First-principles data

## ordered In0.5Sc0.5N (space group P3m1)
DFT-PBEsol results
unit cell volume: 222.5 Å³
number of atoms in the cell: 16

## ordered CuTa0.5Nb0.5O3 (space group R32)
DFT (LDA) results
unit cell volume (hexagonal axes, 60 atoms): 641.3 Å³

## Ba3SiAlSn2 (space group Imm2)
DFT-PBEsol results
unit cell volume: 463.3 Å³
number of formula units Z: 2

## MoRu2Pt2Al4 (space group P3m1)
DFT-PBEsol results
unit cell volume: 152.2 Å³
number of atoms in the cell: 9

## K4UO5 (space group P-1)
DFT-r2SCAN results
unit cell volume: 359.0 Å³
number of atoms in the cell: 20

## Ca2TiGeO6 (space group P4/mmm)
MACE-MPA-0+D3(BJ) (machine-learned potential) results
unit cell volume: 110.7 Å³
number of formula units Z: 1

## thallium protactinium neptunium oxide (Tl4PaNp3O12) (space group C2/m)
DFT-r2SCAN results
unit cell volume (Z = 2): 652.8 Å³

## Si2CGe (space group P3m1)
PET-OMat-S (machine-learned potential) results
unit cell volume (8 atoms): 122.8 Å³

## barium zinc fluoride (BaZnF4) (space group I41/a)
DFT-r2SCAN results
unit cell volume (24 atoms): 399.4 Å³

## Mo3Al2Cu3 (space group P-4m2)
WC results
unit cell volume: 110.8 Å³
number of formula units Z: 1

## hafnium tin oxide (HfSnO4) (space group Cmmm)
DFT-HSE06 results
unit cell volume: 146.8 Å³
number of atoms in the cell: 12
volume per atom: 12.24 Å³

## HfTa2Ge2Si4 (space group C222)
MACE-MPA-0 (machine-learned potential) results
unit cell volume (Z = 2): 279.1 Å³
volume per atom: 15.51 Å³

## Ti2Nb3Co4CuSi5 (space group I-4m2)
DFT-r2SCAN results
unit cell volume (30 atoms): 436.5 Å³
volume per atom: 14.55 Å³

## DySc4 intermetallic (space group I4/mmm)
MACE-MPA-0 (machine-learned potential) results
unit cell volume: 259.9 Å³
number of formula units Z: 2

## MnSb2O6Te (space group C2/c)
r2SCAN+U results
unit cell volume (Z = 4): 598.4 Å³

## hcp Ti
MACE-MPA-0 (machine-learned potential) results
unit cell volume: 34.55 Å³
number of atoms in the cell: 2